{"compound": "NiIrPt", "space_group": "P4/nmm, #129", "method": "r²SCAN", "nickel electric field gradient (Vzz) [×10²¹ V/m²]": 3.05, "nickel electric field gradient (EFG) asymmetry parameter": 0.00, "size of the Ni NMR quadrupolar coupling CQ [MHz]": 12.0, "max. NQR freq. (Ni) [MHz]": 5.98}
{"compound": "BaAgScTe3", "space_group": "Cmcm, #63", "method": "r2SCAN+rVV10", "silver electric field gradient (Vzz) [×10²¹ V/m²]": 1.28, "silver electric field gradient (EFG) asymmetry parameter": 0.84, "barium electric field gradient (Vzz) [×10²¹ V/m²]": -0.80, "barium electric field gradient (EFG) asymmetry parameter": 0.21, "size of the Ba NMR quadrupolar coupling CQ [MHz]": 4.59, "max. NQR freq. (Ba) [MHz]": 2.31}
{"compound": "Ti2NbCo3", "space_group": "Imma, #74", "method": "r²SCAN", "niobium electric field gradient (Vzz) [×10²¹ V/m²]": -0.65, "niobium electric field gradient (EFG) asymmetry parameter": 0.07, "size of the Nb NMR quadrupolar coupling CQ [MHz]": 5.02, "max. NQR freq. (Nb) [MHz]": 0.836}
{"compound": "Sn6SbTe3S2", "space_group": "C2/m, #12", "method": "r2SCAN+rVV10", "antimony electric field gradient (Vzz) [×10²¹ V/m²]": -7.47, "antimony electric field gradient (EFG) asymmetry parameter": 0.67, "size of the Sb NMR quadrupolar coupling CQ [MHz]": 98.0, "max. NQR freq. (Sb) [MHz]": 27.4, "sulfur electric field gradient (Vzz) [×10²¹ V/m²]": -0.99, "sulfur electric field gradient (EFG) asymmetry parameter": 0.84}
{"compound": "Cs4V2O3S4", "space_group": "Pnma, #62", "method": "r2SCAN+rVV10", "vanadium electric field gradient (Vzz) [×10²¹ V/m²]": -2.94, "vanadium electric field gradient (EFG) asymmetry parameter": 0.12, "size of the V NMR quadrupolar coupling CQ [MHz]": 3.70, "max. NQR freq. (V) [MHz]": 0.792}
{"compound": "Ba5Bi3", "space_group": "P63/mcm, #193", "method": "r2SCAN+rVV10", "bismuth electric field gradient (Vzz) [×10²¹ V/m²]": 17.3, "bismuth electric field gradient (EFG) asymmetry parameter": 0.31, "size of the Bi NMR quadrupolar coupling CQ [MHz]": 177, "max. NQR freq. (Bi) [MHz]": 29.3}
{"compound": "C10H10BiBr5N2", "space_group": "P-1", "method": "r2SCAN+rVV10", "bismuth electric field gradient (Vzz) [×10²¹ V/m²]": -3.56, "bismuth electric field gradient (EFG) asymmetry parameter": 0.81, "size of the Bi NMR quadrupolar coupling CQ [MHz]": 36.4, "max. NQR freq. (Bi) [MHz]": 5.73}
{"compound": "RbNa2VS4", "space_group": "I-42m, #121", "method": "r2SCAN+rVV10", "sulfur electric field gradient (Vzz) [×10²¹ V/m²]": 2.06, "sulfur electric field gradient (EFG) asymmetry parameter": 0.28, "size of the S NMR quadrupolar coupling CQ [MHz]": 3.46, "max. NQR freq. (S) [MHz]": 1.75}